Simulation summary

Within r²SCAN, Ho2FeC4 [Ibam] is found to have a volume of the conventional unit cell of 353.1 Å³, a number of atoms in the cell of 28 and a volume per atom of 12.61 Å³.
tetragonal YNiAl5 [P4/mmm, no. 123] was studied in r²SCAN, where its volume of the conventional unit cell equals 120.1 Å³ and its number of atoms in the cell equals 7.